When Cs2Na3(CN2)2(N3) [P1] is calculated with r2SCAN meta-GGA, the magnetization M is 0.00 μ_B/atom.